When AgK2P (Cmcm, no. 63) is calculated with r2SCAN+rVV10 shifted to the HSE06 gap, the calculated onset above band gap is 0.37 eV, the onset of direct absorption at 10 per μm is 2.46 eV, the direct absorption at 589 nm is 0.44 per μm and the efficiency of an ideal solar cell 0.5 μm thick by direct absorption is 16.9 %.